First-principles data

According to r²SCAN, rock-salt BaS (space group Fm-3m) has a unit cell volume (Z = 4) of 264.8 Å³ and a volume per atom of 33.11 Å³.

At the r2SCAN+rVV10 level, CuAcO2 (space group Pnma) shows a unit cell volume (16 atoms) of 286.4 Å³.